First-principles data

## HgAl2GeI8 in C2/m
r²SCAN+rVV10 results
mean Bader charge (Hg): -0.03 e
mean Bader charge (Al): 2.17 e
mean Bader charge (Ge): 0.78 e
mean Bader charge (I): -0.64 e

## Y2Pd4CuP3 in P-4m2
r2SCAN results
mean Bader charge (Y): 1.82 e
mean Bader charge (Pd): -0.48 e
mean Bader charge (Cu): 0.06 e
mean Bader charge (P): -0.59 e

## AuSBr in P21/c
r²SCAN+rVV10 results
mean Bader charge (Au): 0.46 e
mean Bader charge (S): -0.16 e
mean Bader charge (Br): -0.30 e

## KAu2F7 in C2/c
r2SCAN results
mean Bader charge (K): 0.93 e
mean Bader charge (Au): 1.55 e
mean Bader charge (F): -0.58 e

## Dy4Zn5Ge6 in Cmc21
r2SCAN results
mean Bader charge (Dy): 1.56 e
mean Bader charge (Zn): 0.12 e
mean Bader charge (Ge): -1.14 e

## Cr4Mn2Ga3N3 in C2/c
r2SCAN results
mean Bader charge (Cr): 1.10 e
mean Bader charge (Mn): 0.94 e
mean Bader charge (Ga): -0.51 e
mean Bader charge (N): -1.59 e

## Rb2SnBr2Cl2 in I4/mmm
r²SCAN+rVV10 results
mean Bader charge (Rb): 0.88 e
mean Bader charge (Sn): 1.27 e
mean Bader charge (Br): -0.76 e
mean Bader charge (Cl): -0.75 e

## BaCdSb2 in I4/mmm
r²SCAN+rVV10 results
mean Bader charge (Ba): 1.28 e
mean Bader charge (Cd): 0.27 e
mean Bader charge (Sb): -0.77 e

## SrNiF4 in P21/c
r²SCAN+U results
mean Bader charge (Sr): 1.74 e
mean Bader charge (Ni): 1.49 e
mean Bader charge (F): -0.81 e

## BiScIrO6 in P-31c
r2SCAN results
mean Bader charge (Bi): 2.13 e
mean Bader charge (Sc): 2.11 e
mean Bader charge (Ir): 2.24 e
mean Bader charge (O): -1.08 e

## Ni(VO)2(PO4)2 in P21/c
r²SCAN+U results
mean Bader charge (Ni): 1.43 e
mean Bader charge (V): 2.24 e
mean Bader charge (P): 3.90 e
mean Bader charge (O): -1.37 e

## Sr6Mn5O15 in R32
r²SCAN+U results
mean Bader charge (Sr): 1.64 e
mean Bader charge (Mn): 1.82 e
mean Bader charge (O): -1.26 e